Computed values

tetragonal Ag2Ca5Ge (I4/mcm)
functional: r²SCAN
energy of formation: -0.39 eV/atom

Hf3Mn2Co (Pmmm)
functional: r2SCAN+SOC
magnetic anisotropy constant: 2.59 MJ/m³
magnetic anisotropy energy: 0.78 meV per magnetic atom
magnetic anisotropy field: 26 T
magnetic hardness parameter: 7.30
bound on the energy product: 12 kJ/m³
spin magnetisation: 0.25 T